r²SCAN+rVV10 predicts that Ba7Bi4O (space group C2/m, monoclinic) has a computed volume deformation potential of the minimum direct band gap of -0.85 eV and a bulk modulus under hydrostatic loading of 22.7 GPa.